DFT results

According to BEEF-vdW, CuSiO3·H2O dioptase (remark: in its own antiferromagnetic order) has a magnetization M of 0.0 μB per atom.
At the r²SCAN level, MnCo2Ga3 intermetallic (P-3m1) shows a magnetization M of 0.8 μB per atom.
At the r²SCAN level, Co5Ir (Cmmm) shows a magnetization M of 1.8 μB per atom.